DFT results

* K3AuSe2 (R-3c): r2SCAN meta-GGA unit cell volume (hexagonal axes, Z = 6) 1256 Å³
* Pb4Bi2Te7 (R-3m): r2SCAN+rVV10 volume of the conventional unit cell (hexagonal axes, 39 atoms) 1346 Å³
* Tl2PbNiF6 (Pmmn): r2SCAN+U cell volume (20 atoms) 344.0 Å³
* Ca2CdCuGa6 (C222): PET-MAD-S 1.6 (machine-learned potential) unit cell volume (20 atoms) 389.5 Å³, volume per atom 19.47 Å³
* Ga2AsN3 (R3): PET-MAD-S 1.6 (machine-learned potential) cell volume V (hexagonal axes) 448.9 Å³, number of formula units Z 6
* Nb2O5 (Pmmn): GGA-PBEsol volume of the conventional unit cell (14 atoms) 194.6 Å³
* NiZnGe (P63/mmc): r2SCAN meta-GGA cell volume V (Z = 2) 80.88 Å³
* ZrHfSiGe (Pmmm): GGA-PBEsol volume of the conventional unit cell (4 atoms) 71.59 Å³, volume per atom 17.90 Å³
* NiCo2Ga3 (P4/mmm): PET-OMat-S (machine-learned potential) unit cell volume (Z = 1) 72.72 Å³, volume per atom 12.12 Å³
* YbFeO4 (I41/amd): r2SCAN+U unit cell volume 305.5 Å³, number of atoms in the cell 24
* Hf2Ti3Sb2 (C2/m): r2SCAN meta-GGA unit cell volume (Z = 2) 284.2 Å³, volume per atom 20.30 Å³
* Tm3Pd4Ge4 (Immm): r2SCAN meta-GGA unit-cell volume 398.6 Å³, number of atoms in the cell 22
* Bi2VO5 (C2/c): r2SCAN+U cell volume 1445 Å³, number of formula units Z 12
* Ca2NH (Fd-3m): r2SCAN meta-GGA volume of the unit cell (Z = 16) 1025 Å³
* vacancy-ordered double perovskite Cs2PbCl6: PET-OMAD-S+D3(BJ) (machine-learned potential) volume of the unit cell 1040 Å³, number of formula units Z 4
* HfTiZrPd (P4mm): SOGGA11 unit-cell volume (4 atoms) 78.12 Å³, volume per atom 19.53 Å³